## GaPd6Mg12 (space group No. 148)
DFT-r2SCAN results
Vzz at the Pd nucleus: 5.99 ×10²¹ V/m²
EFG asymmetry (Pd): 0.33
absolute value of the nuclear quadrupole coupling constant of palladium: 95.5 MHz
highest Pd NQR frequency: 28.1 MHz
Vzz at the Ga nucleus: 0.33 ×10²¹ V/m²
EFG asymmetry (Ga): 0.00